Simulation summary

Calculations on SiH₂S₃ (Cmc2₁) with r2SCANh yield a calculated energy band gap of 4.3 eV.